{"formula": "TlGaAs₂", "sg": "Pmc2₁, #26", "xc": "r2SCAN+rVV10", "unit cell volume [Å³]": 208.6, "number of atoms in the cell": 8, "volume per atom [Å³]": 26.07}
{"formula": "V3CrAl2", "sg": "Cmmm", "xc": "DFT (r2SCAN)", "unit cell volume (Z = 4) [Å³]": 342.5, "volume per atom [Å³]": 14.27}
{"formula": "Sr2MnPaO6", "sg": "I4/mmm", "xc": "r2SCAN+U", "unit cell volume [Å³]": 286.2, "number of formula units Z": 2, "volume per atom [Å³]": 14.31}
{"formula": "Ta₂O₅", "sg": "I4/mmm, #139", "xc": "optB88-vdW", "unit cell volume [Å³]": 266.9, "number of atoms in the cell": 14}
{"formula": "ZnInGaTe₄", "sg": "I-4, #82", "xc": "PET-OMAD-S (machine-learned potential)", "unit cell volume [Å³]": 434.3, "number of formula units Z": 2, "volume per atom [Å³]": 31.02}
{"formula": "LaCuOTe", "sg": "P4/nmm, #129", "xc": "DFT (PBEsol)", "unit cell volume (8 atoms) [Å³]": 157.0}
{"formula": "B2 NiAl", "sg": "Pm-3m, #221", "xc": "DFT (PBEsol)", "unit cell volume [Å³]": 23.48, "number of formula units Z": 1}
{"formula": "TlPrS₂", "sg": "R-3m, #166", "xc": "DFT (PBEsol)", "unit cell volume (hexagonal axes, 12 atoms) [Å³]": 317.9, "volume per atom [Å³]": 26.49}
{"formula": "NbRuCu₂", "sg": "P4/mmm, #123", "xc": "hybrid DFT (HSE06)", "unit cell volume (4 atoms) [Å³]": 54.64}
{"formula": "Ga₂AlPAs₂", "sg": "Imm2, #44", "xc": "PET-OMAD-S (machine-learned potential)", "unit cell volume [Å³]": 262.6, "number of formula units Z": 2, "volume per atom [Å³]": 21.89}
{"formula": "LiLuTe₂", "sg": "P-3m1, #164", "xc": "DFT (r2SCAN)", "unit cell volume (16 atoms) [Å³]": 444.6, "volume per atom [Å³]": 27.79}
{"formula": "BaNiInO₄", "sg": "Pnma, #62", "xc": "r2SCAN+U", "unit cell volume [Å³]": 398.7, "number of atoms in the cell": 28}